cubic perovskite rubidium nickel trifluoride was studied in r2SCAN+U, where its splitting between the top valence band and the next same-spin band equals 0.00 eV.
Within r²SCAN, CrAuGeS3 (Cmcm) is found to have a splitting between the top valence band and the next same-spin band of 0.00 eV.
PuCd2RbCl8 (P-1) was studied in r2SCAN+rVV10, where its splitting between the top valence band and the next same-spin band equals 0.17 eV and its energy distance to the opposite-spin VBM equals 2.05 eV.
Within r2SCAN+rVV10, RbCmS4 (P4/nbm) is found to have a splitting between the top valence band and the next same-spin band of 0.61 eV.
Within r²SCAN, YbYS3 (Cmcm) is found to have a splitting between the top valence band and the next same-spin band of 0.00 eV.
Within r2SCAN+rVV10, PuLaKBr6 (P-31c) is found to have a splitting between the top valence band and the next same-spin band of 0.00 eV.
Within r²SCAN, copper metagermanate (P2_1/c) is found to have a splitting between the top valence band and the next same-spin band of 0.02 eV.
MnSbF4 (I4_1/amd) was studied in r2SCAN+U, where its splitting between the top valence band and the next same-spin band equals 1.77 eV.
AlAg2NaF8 (C2/m) was studied in r²SCAN, where its splitting between the top valence band and the next same-spin band equals 0.03 eV.
Within r2SCAN+U+rVV10, VUKCl6 (P-31c) is found to have a splitting between the top valence band and the next same-spin band of 0.00 eV.
MnCaSrS3 (Pnma) was studied in r²SCAN, where its splitting between the top valence band and the next same-spin band equals 0.00 eV.
weberite-type NbGd3O7 (Cmcm) was studied in r²SCAN, where its splitting between the top valence band and the next same-spin band equals 0.05 eV.
RhLa4LiO8 (Cmmm) was studied in r²SCAN, where its splitting between the top valence band and the next same-spin band equals 0.53 eV.
CsTlFe2I8 (P-3) was studied in r2SCAN+U+rVV10, where its splitting between the top valence band and the next same-spin band equals 0.01 eV.
FeTlRb2Cl6 (R-3m) was studied in r2SCAN+U+rVV10, where its splitting between the top valence band and the next same-spin band equals 0.57 eV.
Within r2SCAN+rVV10, CuPbRbCl6 (C2) is found to have a splitting between the top valence band and the next same-spin band of 0.45 eV.